Calculated properties

* CoGa₂ (space group I4/mmm): r²SCAN colour CIELAB (L*) 75, colour CIELAB (a*) 0.00, colour CIELAB (b*) 7, colour CIELAB (C*) 7
* BaAlSn (space group P6₃/mmc): r²SCAN colour CIELAB (L*) 71, colour CIELAB (a*) 3, colour CIELAB (b*) -1, colour CIELAB (C*) 4
* CaCu5In2 (space group Immm): r²SCAN colour CIELAB (L*) 89, colour CIELAB (a*) 1, colour CIELAB (b*) 12, colour CIELAB (C*) 12
* MgAg₂Cd (space group Fm-3m): r²SCAN colour CIELAB (L*) 77, colour CIELAB (a*) 12, colour CIELAB (b*) -14, colour CIELAB (C*) 18
* Zr₂Ta (space group C2/m): r²SCAN colour CIELAB (L*) 79, colour CIELAB (a*) 0.00, colour CIELAB (b*) 3, colour CIELAB (C*) 3
* Zr₂NbAu (space group P4/mmm): r²SCAN colour CIELAB (L*) 80, colour CIELAB (a*) 1, colour CIELAB (b*) 4, colour CIELAB (C*) 4
* Y₂Rh₂Cu (space group C2/c): r²SCAN colour CIELAB (L*) 78, colour CIELAB (a*) 0.00, colour CIELAB (b*) 1, colour CIELAB (C*) 1
* YAu₄Ga₂Al (space group R-3m): r²SCAN colour CIELAB (L*) 83, colour CIELAB (a*) 0.00, colour CIELAB (b*) 2, colour CIELAB (C*) 2